cubic BaF2
functional: DFT (r2SCAN)
volume of the conventional unit cell: 237.7 Å³
number of atoms in the cell: 12

SnGaBa (P3m1, trigonal)
functional: DFT (r2SCAN)
volume of the conventional unit cell: 96.00 Å³
number of atoms in the cell: 3

U2BN2 (Cmcm)
functional: DFT (r2SCAN)
volume of the conventional unit cell: 258.8 Å³
number of formula units Z: 4
volume per atom: 12.94 Å³

NbGaO4 (F-43m, cubic)
functional: PET-OMat-S (machine-learned potential)
volume of the conventional unit cell (Z = 4): 621.9 Å³
volume per atom: 25.91 Å³

ThCs2O3 (C2/m, monoclinic)
functional: r2SCAN+rVV10
volume of the conventional unit cell (24 atoms): 539.3 Å³
volume per atom: 22.47 Å³

Cs4I3F (Pm-3m, cubic)
functional: DFT (r2SCAN)
volume of the conventional unit cell: 434.8 Å³
number of formula units Z: 1

GaFeCo2 (Fm-3m, cubic)
functional: HSE06+D3
volume of the conventional unit cell: 181.4 Å³
number of formula units Z: 4

Nb3Sb (Pm-3n, cubic)
functional: DFT (PBE)
volume of the conventional unit cell: 148.4 Å³
number of atoms in the cell: 8